Simulation summary

Q: What does r2SCAN+rVV10 give for Ba1 Cl8 Hg1 Sn2 (P-1)?
A: The E_hull is 81 meV per atom, the cohesive energy of the solid is 3.22 eV/atom, the mass density is 4.08 g/cm^3 and the heat of formation with spin-orbit effects included is -1.510 eV/atom.

Q: What does r²SCAN give for Ag3 Ba6 Mg1 (P21/m)?
A: The E_hull is 61 meV per atom, the cohesive energy of the solid is 2.37 eV/atom and the mass density is 4.30 g/cm^3.

When ZnO (P63mc) is measured, the cohesive energy is 3.76 eV per atom (wurtzite) and the density is 5.61 g/cm³ (zincite).
Task: estimate the r²SCAN result for zinc oxide (ZnO).
Answer: E_hull 0.0 meV per atom, cohesive energy of the solid 3.79 eV/atom and mass density 5.72 g/cm^3

Q: What does r²SCAN give for O5 Sr1 U1 Zn1 (C2/c)?
A: The E_hull is 65 meV per atom, the cohesive energy of the solid is 5.80 eV/atom, the mass density is 6.33 g/cm^3 and the heat of formation with spin-orbit effects included is -2.966 eV/atom.

Q: What does r²SCAN give for Ca1 F6 Ge1 (R-3)?
A: The E_hull is 0.0 meV per atom, the cohesive energy of the solid is 4.71 eV/atom and the mass density is 3.28 g/cm^3.

Q: What does r2SCAN+U+rVV10 give for I3 Tl1 V1 (C2/c)?
A: The E_hull is 36 meV per atom, the mass density is 5.96 g/cm^3 and the heat of formation with spin-orbit effects included is -0.672 eV/atom.

Task: estimate the r²SCAN result for Ba1 Ce1 N2 (P63/mmc).
Answer: E_hull 0.0 meV per atom, cohesive energy of the solid 5.17 eV/atom and mass density 6.88 g/cm^3

Q: What does r2SCAN+rVV10 give for As2 Eu2 K1 Rb1 (P4mm)?
A: The E_hull is 71 meV per atom, the cohesive energy of the solid is 3.07 eV/atom and the mass density is 4.44 g/cm^3.

Task: estimate the r²SCAN result for Cd1 Co1 I1 O6 (P312).
Answer: E_hull 0.0 meV per atom, cohesive energy of the solid 3.56 eV/atom, mass density 6.23 g/cm^3 and heat of formation with spin-orbit effects included -0.875 eV/atom

Measurements on TlMnCl3 (phase not stated) find a density of 4.856 g/cm³ (298 K, from lattice constants).
Task: estimate the r2SCAN+U result for TlMnCl3 (Pnma).
Answer: E_hull 9 meV per atom, mass density 4.80 g/cm^3 and heat of formation with spin-orbit effects included -1.436 eV/atom

Task: estimate the r2SCAN+rVV10 result for Cd3 Mg1 Te4 (I-42m).
Answer: E_hull 2 meV per atom, cohesive energy of the solid 2.62 eV/atom, mass density 5.28 g/cm^3 and heat of formation with spin-orbit effects included -0.635 eV/atom

Task: estimate the r²SCAN result for Ac4 Cl1 O8 P1 (Pmn21).
Answer: E_hull 2 meV per atom, cohesive energy of the solid 6.43 eV/atom, mass density 7.30 g/cm^3 and heat of formation with spin-orbit effects included -3.462 eV/atom